| compound | space group | functional | result |
|---|---|---|---|
| BiMgSbF8 | No. 8 | PET-MAD-S 1.6+D3(BJ) (machine-learned potential) | unit cell volume (22 atoms) 306.2 Å³ |
| AgTlF2 | No. 62 | r2SCAN | unit cell volume 272.2 Å³; number of formula units Z 4; volume per atom 17.01 Å³ |
| MgWAg2 | P4/nmm | r2SCAN | unit cell volume (80 atoms) 1381 Å³ |
| Sr2AsPF2 | No. 6 | PET-MAD-S 1.6 (machine-learned potential) | unit cell volume (Z = 1) 120.3 Å³ |
| AlGaIn2O6 | No. 8 | r2SCAN | unit cell volume 224.0 Å³; number of formula units Z 2; volume per atom 11.20 Å³ |
| VCa2O4 | No. 139 | SevenNet-l3i5 (machine-learned potential) | unit cell volume (14 atoms) 175.1 Å³; volume per atom 12.51 Å³ |
| ZrSiN2O | No. 8 | PBE | unit cell volume 292.1 Å³; number of atoms in the cell 20 |
| NbTiN2 | No. 187 | MACE-MPA-0 (machine-learned potential) | unit cell volume (4 atoms) 41.51 Å³ |